formula, symmetry, case, functional, remark, result
Ca2CuO2F2, I4/mmm, -, PBEsol+U, -, electronic dielectric constant 5.32; ionic part of the relative permittivity 7.50; optical index n 2.31; Δn 0.830; normal-incidence reflectance below the band gap 0.156; electronic dipole polarizability 12.2 Å³ per formula unit
YScInGa, P4mm, -, r²SCAN, -, Y-4d N(E_F) per eV per Y atom 0.77; Sc-3d N(E_F) per eV per Sc atom 0.76; In-5s N(E_F) per eV per In atom 0.047; In-5p N(E_F) per eV per In atom 0.21; Ga-4s N(E_F) per eV per Ga atom 0.055; Ga-4p N(E_F) per eV per Ga atom 0.21
RuIrCu, P4/nmm, -, PET-OMat-S (machine-learned potential), -, frequency of the lowest Γ-point optical mode (negative values denote imaginary frequencies) 74.75 cm^-1
Ba2Ti5O9, P4/mmm, -, r²SCAN+rVV10, -, shear modulus μ 96 GPa; Young's modulus 247 GPa
AlGa3N4(010) [wurtzite (11-20)]/InI(010), -, -, r²SCAN+rVV10, -, interface separation energy 0.67 J m-2; shortest nearest-neighbor distance across the interface 2.26 Å; interface dipole barrier 0.53 eV
BaPdMoO6, P312, -, r²SCAN, -, E_f -1.87 eV atom⁻¹
NaTiOF3, Cmc21, -, r²SCANh, -, magnetic moment per atom 0.00 Bohr magnetons per atom
LiBiF4, I41/a, -, optPBE-vdW, -, calculated band gap 4.99 eV
Fe2PVO7, -, "(010) film, film thickness ca. 8 Å, Miller–Bravais indices {11-20} in the hexagonal parent, Se substitution at the outermost O positions", HISS, -, magnetic moment per atom 0.73 Bohr magnetons per atom
InGaAl10N10As2, P1, "+3% uniaxial strain along [100], other dimensions held", PBEsol, -, "DOS within ~0.4 eV of E_F 0.075 states/eV per atom; total energy per atom referenced to zero strain 7.462 meV/atom; σ (uniaxial, tension positive) 6.471 GPa"
RbAs4F13, I-4, -, r²SCAN shifted to the HSE06 gap, -, direct absorption edge (α = 1 μm⁻¹) 7.11 eV; calculated absorption onset energy minus bandgap 0.18 eV; direct absorption edge (α = 10 μm⁻¹) 7.19 eV; α_direct at λ = 589 nm 0.00 per μm; limiting efficiency of a 0.5-micrometre-thick solar cell based on the direct absorption spectrum 0.0 %
CuNi2O4, P-1, point defect V(O) (q = 0), r²SCAN, -, change in total cell magnetization due to one vacancy 1.96 Bohr magnetons
Hf2CrN3, Immm, +1.5% biaxial strain in the (001) plane, MACE-MPA-0 (machine-learned potential), -, frequency of the lowest Γ-point optical mode (negative values denote imaginary frequencies) 99.01 cm^-1
Rb2Ge2O3, R-3m, -, r²SCAN+rVV10, -, magnetic moment per atom 0.00 Bohr magnetons per atom
GeSb2Te4 (GST124), R3m, (11-20) face, r²SCAN+D4, -, γ_surf 0.46 J m-2
W5Si3 (pentatungsten trisilicide), I4/mcm, dilute Nb solute, r²SCAN, it replaces W, solution energy referenced to the solute chemical potential at saturation -0.15 eV; volume change ΔV 2.3 Å³ per solute atom
Na2UF6, P-3, -, r²SCAN+U, -, elastic modulus c11 110 GPa; elastic modulus c12 37.8 GPa; elastic modulus c13 43.4 GPa; elastic modulus c33 95.3 GPa; elastic modulus c44 34.6 GPa; elastic modulus c14 4.4 GPa
Zr3CoSi3, C2/m, "point defect Hf(Zr) (7-fold site), 1 of 18 replaced", HSE06, -, substitution energy E_sub 0.29 eV
Cu3In3O8, P21/c, -, r²SCAN, -, Cu-projected ⟨ω_ph⟩ 234 cm^-1; In-projected ⟨ω_ph⟩ 166 cm^-1; O-projected ⟨ω_ph⟩ 439 cm^-1
GdMoO5, P21/c, -, r²SCAN shifted to the HSE06 gap, -, long-wavelength refractive index 2.00; electronic dielectric constant 3.99; RI at 589 nm 2.05; long-wavelength birefringence 0.021; birefringence (λ = 589 nm) 0.026; Abbe's number 28
"Cs(110)/B(11-20) interface, coincidence cell 2", -, -, r²SCAN+rVV10 with HSE06 band edges, this method failed a lab check: a barrier's change between two metals on one substrate, barrier height Φ_Bn 1.96 eV; barrier height Φ_Bp 0.0962 eV
LaAuZnAs2, P3m1, -, r²SCAN, -, E_f -0.81 eV atom⁻¹
GaIr2O6, P321, -, r²SCAN, -, atomic volume 10.2 A^3/atom
Eu2Cu5Al5, Pmmm, -, r²SCAN, -, bulk resistivity times mean free path along the axis where the product is largest 18.8 ×10⁻¹⁶ Ω m²
Pd2Pt5B2, P-1, -, r²SCAN, -, σ_abs/V for a small spherical nanoparticle in water at λ = 400–700 nm 20 μm²/μm³; σ_abs/V for a small spherical nanoparticle in water at λ = 700–1350 nm 3.9 μm²/μm³
Ca2MgN2, P21/c, -, r²SCAN, -, mean Bader effective charge Q_B of Ca 1.38 e; mean Bader effective charge Q_B of Mg 1.64 e; mean Bader effective charge Q_B of N -2.20 e
PbF2 (lead fluoride), I4/mmm, -, G0W0@r²SCAN (with r²SCAN's spin-orbit coupling added), -, calculated direct QP gap (G₀W₀+SOC) 4.98 eV; calculated energy of the minimum direct gap above E_g in G₀W₀ with SO coupling 0.00 eV
AgCuAl2O4, P-6m2, electrons, r²SCAN with spin–orbit coupling, "The undoped crystal's own electrons and holes change the coefficient by 10 μV/K or more up to 10¹⁸ per cm³ at 900 K, and the second set's often at heavier doping and lower temperature too. Those values hang on the gap, and on giving electrons and holes the same relaxation time. r2SCAN usually makes a gap too narrow. HSE06 gives these bands a gap of 2.34 eV", "S (300 K, doping 1e+18 cm⁻³) -489 μV K⁻¹; S (300 K, doping 1e+19 cm⁻³) -294 μV K⁻¹; S (300 K, doping 1e+20 cm⁻³) -121 μV K⁻¹; S (300 K, doping 1e+21 cm⁻³) -22 μV K⁻¹"
CsPbAsO4, P21/m, -, r²SCAN, -, calculated smallest direct gap 4.04 eV; calculated electronic band gap E_g with SOC included 3.75 eV
monolayer α-In2Se3 (octahedral In down) on MoSi2(110), -, -, r²SCAN+rVV10, -, unrelaxed W_sep 1.16 J m-2; interfacial spacing 2.51 Å; WF of the contact 4.16 eV
CoGa3, Pnma, -, r²SCAN, -, unscreened plasma energy of the conduction electrons 3.54 eV; minimum Drude plasma frequency over polarization directions 3.41 eV; lowest plasmon energy 15.05 eV; α_s (opaque sample) 47 %; visible light transmittance of a 10 nm film 20 %; width of the photon-energy range with hyperbolic dispersion 0.00 eV
RbLa3Te4, P63/mmc, -, r²SCAN+rVV10, -, magnetic moment per atom 0.00 Bohr magnetons per atom